Simulation summary

Q: What does HSE06 give for TbBiO3 (R3c)?
A: The cell volume V (hexagonal axes) is 497.7 Å³ and the number of formula units Z is 6.

Q: What does PET-OMat-S (machine-learned potential) give for ordered CaS0.5Se0.5 (I-42d)?
A: The cell volume V (16 atoms) is 536.4 Å³ and the volume per atom is 33.53 Å³.

Q: What does vdW-DF-cx give for NaCl-type HfC?
A: The cell volume V is 98.76 Å³, the number of atoms in the cell is 8 and the volume per atom is 12.35 Å³.

Task: estimate the PBE result for rock-salt SnTe.
Answer: cell volume V (Z = 4) 261.6 Å³

Task: estimate the PBE result for LaZn2 (Imma).
Answer: cell volume V 270.4 Å³ and number of formula units Z 4

Q: What does PET-OMat-S (machine-learned potential) give for Zr3Ti3Ir2 (R32)?
A: The cell volume V (hexagonal axes) is 428.8 Å³ and the number of formula units Z is 3.

Task: estimate the r2SCAN+D3(BJ) result for HfZrIr2W2 (Imm2).
Answer: cell volume V 207.0 Å³ and number of formula units Z 2

Task: estimate the PET-OMat-S (machine-learned potential) result for Sr2CaAsBr3 (P4/mmm).
Answer: cell volume V 237.9 Å³ and number of atoms in the cell 7

Task: estimate the r2SCAN result for PtPdGeSi (Pmn2_1).
Answer: cell volume V (8 atoms) 125.2 Å³

Task: estimate the PET-OMAD-S (machine-learned potential) result for TiSi2O6 (C222).
Answer: cell volume V (Z = 2) 282.8 Å³

Q: What does r2SCAN+D3(BJ) give for Hf3S2SeTe3 (P31m)?
A: The cell volume V (9 atoms) is 243.9 Å³.

Task: estimate the r2SCAN result for CaTb3Sc4Te8 (R-3m).
Answer: cell volume V (hexagonal axes) 1326 Å³ and number of atoms in the cell 48

Task: estimate the PBE result for Li2AgAlN2 (Pmn2_1).
Answer: cell volume V 128.9 Å³, number of atoms in the cell 12 and volume per atom 10.74 Å³

Task: estimate the LDA result for ZnSnO3 (R32).
Answer: cell volume V (hexagonal axes, 30 atoms) 335.9 Å³

Task: estimate the r2SCAN result for ScGaSn (Cmcm).
Answer: cell volume V 251.0 Å³, number of atoms in the cell 12 and volume per atom 20.92 Å³

Q: What does r2SCAN+rVV10 give for SrPuCl4 (C2/c)?
A: The cell volume V is 638.9 Å³ and the number of formula units Z is 4.

Task: estimate the PBEsol result for MgZnHgTe3 (C222).
Answer: cell volume V 763.1 Å³, number of atoms in the cell 24 and volume per atom 31.79 Å³

Q: What does PBEsol give for Zn4P2ClI (R-3m)?
A: The cell volume V (hexagonal axes, 24 atoms) is 454.6 Å³.

Q: What does HSE06+D3 give for LaZnGeI (R-3m)?
A: The cell volume V (hexagonal axes) is 708.2 Å³ and the number of atoms in the cell is 24.

Task: estimate the r2SCAN0 result for Ca8N2Sb2TeSe (Amm2).
Answer: cell volume V (28 atoms) 709.4 Å³

Task: estimate the r2SCAN result for CsTa2(P3O10)(PO4)2 (P-1).
Answer: cell volume V (52 atoms) 808.6 Å³

Task: estimate the r2SCAN+D4 result for PO2 (R3).
Answer: cell volume V (hexagonal axes) 1014 Å³ and number of atoms in the cell 72

Task: estimate the r2SCAN result for TiIr2Be2 (I4/mmm).
Answer: cell volume V (10 atoms) 123.8 Å³ and volume per atom 12.38 Å³

Task: estimate the r2SCAN result for CaTiO3 (Imma).
Answer: cell volume V 223.8 Å³, number of atoms in the cell 20 and volume per atom 11.19 Å³